First-principles data

Pd2Cd3 (space group #213) by RPBE (remark: on (111)) => RPBE potential of zero charge U_PZC -0.76 V, electrochemical double layer capacitance per unit area at the RPBE level 20.2 μF/cm²